HfS2Se2Sn (P-3m1) by rev-vdW-DF2 → unit cell volume 143.1 Å³, number of formula units Z 1